According to EAM (force field), Co4Pd5PtNi2 in P1 (P1 order with 25% unlike pairs) has a total energy with respect to the P1 configuration with 40% unlike-atom pairs of -11.61 meV per atom.